First-principles data

cubic AuCu2Ti (F-43m, no. 216)
functional: EAM (force field)
conventional cell volume: 240.2 Å³
number of atoms in the cell: 16

cubic Sc3PbC (Pm-3m, no. 221)
functional: PET-OMAD-S (machine-learned potential)
conventional cell volume (5 atoms): 91.45 Å³

monoclinic YCBr (C2/m, no. 12)
functional: r²SCAN
conventional cell volume (12 atoms): 268.1 Å³

MgBeZn2Se4 (R3m)
functional: HSE
conventional cell volume (hexagonal axes, 24 atoms): 537.1 Å³
volume per atom: 22.38 Å³

orthorhombic PbIn2O4 (Ama2, no. 40)
functional: MACE-MPA-0 (machine-learned potential)
conventional cell volume: 544.6 Å³
number of atoms in the cell: 28

orthorhombic RbLiO (Cmce, no. 64)
functional: optB86b-vdW
conventional cell volume: 390.2 Å³
number of formula units Z: 8

tetragonal Sc6PdAuIn4 (I4/mmm, no. 139)
functional: r²SCAN
conventional cell volume: 509.0 Å³
number of formula units Z: 2

orthorhombic GdCo2NiB2 (Cmmm, no. 65)
functional: r²SCAN
conventional cell volume: 131.4 Å³
number of atoms in the cell: 12

K2CdThTe2S2 (P2/m)
functional: PET-MAD-S 1.6+D3(BJ) (machine-learned potential)
conventional cell volume (8 atoms): 249.4 Å³
volume per atom: 31.17 Å³

tetragonal Mn6ZnAlC2 (P4/mmm, no. 123)
functional: MACE-MPA-0 (machine-learned potential)
conventional cell volume: 114.4 Å³
number of atoms in the cell: 10

CsNaF2 (Cmcm)
functional: r2SCAN+rVV10
conventional cell volume: 642.6 Å³
number of formula units Z: 8

monoclinic SnSi2O6 (C2, no. 5)
functional: PET-OMAD-S+D3(BJ) (machine-learned potential)
conventional cell volume: 242.6 Å³
number of formula units Z: 2
volume per atom: 13.48 Å³

SnAs2Se2Te2 (R3m)
functional: DFT-LDA
conventional cell volume (hexagonal axes, 21 atoms): 539.7 Å³
volume per atom: 25.70 Å³

cubic NiTi2 (Fm-3m, no. 225)
functional: GGA-PBE
conventional cell volume (Z = 4): 200.0 Å³

tetragonal WCoP (P4/nmm, no. 129)
functional: r²SCAN
conventional cell volume (6 atoms): 72.66 Å³

orthorhombic Rh2CuIn3 (Cmmm, no. 65)
functional: PET-OMat-S (machine-learned potential)
conventional cell volume: 205.7 Å³
number of atoms in the cell: 12
volume per atom: 17.14 Å³

orthorhombic Au6SnSb (Pmm2, no. 25)
functional: PET-MAD-S 1.6 (machine-learned potential)
conventional cell volume: 157.5 Å³
number of atoms in the cell: 8

tetragonal Co5WSi4 (P4/mmm, no. 123)
functional: HSE12s
remark: doubtful
conventional cell volume: 112.6 Å³
number of atoms in the cell: 10

orthorhombic ZrSi2C3 (Pmm2, no. 25)
functional: MS-B86bl
conventional cell volume: 148.4 Å³
number of atoms in the cell: 12

hexagonal Sr2Rh12Si7 (P-6, no. 174)
functional: r²SCAN
conventional cell volume (21 atoms): 316.5 Å³

triclinic Na3SrBiO5 (P-1, no. 2)
functional: r²SCAN
conventional cell volume (20 atoms): 285.8 Å³

SnSe2 (Pbcn)
functional: LAK
conventional cell volume: 331.7 Å³
number of atoms in the cell: 12

zinc-blende tantalum(III) nitride
functional: DFT-LDA
conventional cell volume: 102.1 Å³
number of atoms in the cell: 8

tetragonal ScTi3Al12 (P4mm, no. 99)
functional: r²SCAN
conventional cell volume: 255.5 Å³
number of formula units Z: 1